Within r²SCAN, Nd₃IrO₇ (Pm) (remark: has imaginary modes; may be too low, without LO-TO splitting) is found to have a frequency of the highest phonon mode of 694 cm-1.
Within r²SCAN+rVV10 with HSE06 band edges, Pnma YScO3(001) on Fd-3m Ge(110) is found to have a valence-band edge of YScO₃ above that of Ge of -3.37 eV and a conduction-band edge of YScO₃ above that of Ge of 2.27 eV.
Li₈FeCo₇Ge₈ (P4̄m2) was studied in r²SCAN, where its crystal density equals 5.23 g/cm3, its energy relative to competing phases equals 44 meV per atom, its cohesive energy of the solid equals 3.60 eV/atom and its density of states at the Fermi level equals 0.28 per eV per atom.
Within r²SCAN, SrMgAu₂Si₂ (P3̄m1) is found to have a wavelength of the reflectance dip of 510 nm and a reflectivity at the bottom of the spectral dip of 40 %.
Within rev-vdW-DF2, Tl2SrS2 (R-3m) is found to have a mean atomic volume of 29.5 Å^3/atom.
Within r²SCAN+rVV10, a (103)-oriented HfTi₂N₂ surface (Immm) is found to have a surface energy γ of 2.08 J/m2.
Cu₂SnSeS₂ (Cc) (carriers: holes, per-atom: 0.05) was studied in r²SCAN, where its SC transition temperature (r2SCAN, hole-doped, 0.05 h⁺/atom) equals 0.0 K, its Tc (anisotropic, r2SCAN, 0.05 holes/atom) equals 0.0 K, its r2SCAN electron-phonon coupling constant λ at a doping of 0.05 holes per atom equals 0.147 and its ω_log (r2SCAN, 0.05 holes/atom) equals 12.5 meV.
N on O's site in YInO3 (P63cm) (site 4b at 1/3 2/3 0.24) was studied in HSE, where its (+3/+2) level relative to the valence band maximum equals 0.90 eV, its (+3/+2) level's depth below the conduction band minimum equals 2.68 eV, its (0/-1) level relative to the valence band maximum equals 1.93 eV and its (0/-1) level's depth below the conduction band minimum equals 1.66 eV.
BiCrAsO₆ (C2) was studied in r²SCAN+U and HSE06 (remark: signs depend on the cell's orientation), where its piezoelectric modulus d14 equals 89.3 pC/N, its piezoelectric modulus d16 equals 94.0 pC/N, its piezoelectric modulus d21 equals 0.6 pC/N, its piezoelectric modulus d22 equals 2.9 pC/N, its piezoelectric modulus d23 equals 1.3 pC/N and its piezoelectric modulus d25 equals -1.1 pC/N.
Within HSE, a (100)-oriented Cu₂InGaSe₂Te₂ surface (C2) (14.7 Å film) is found to have a valence band maximum below the vacuum level of 5.30 eV.
Within r²SCAN, a (110)-oriented Pt₃V₂S₈ surface (Pbam) (Pt termination above S, S and V) is found to have an out-of-plane displacement of outer platinum atoms (positive away from the slab centre) of -0.11 angstrom.
A pair made of a substitutional silicon impurity at the aluminum site and a substitutional zinc impurity at the aluminum site (Si_Al–Zn_Al) in sapphire (alumina) was studied in HSE (remark: some electrons of Si_Al–Zn_Al(-4) may be the host's own; Si_Al–Zn_Al(-4) may not be converged; shallow levels aren't counted), where its min. stable charge state equals -4 e.
Within HSE, Pb₅S₂I₆ (C2/m) (on the r2SCAN+rVV10 structure) is found to have a theoretical band gap of 2.45 eV. As measured, it has an optical gap of 2.0 eV (approximate value, reflection spectra).
Within r²SCAN, Co₂₁Al₂B₆ (Fm3̄m) is found to have a net magnetization of 1.08 T and a P(EF) of -56 %.
Within r²SCAN, Sc₅RhIr₄ (P4/mmm) is found to have a theoretical band gap of 0.00 eV.
Within r²SCAN, Nb₂MoRu (P4/mmm) is found to have a ΔHf of -0.27 eV/atom.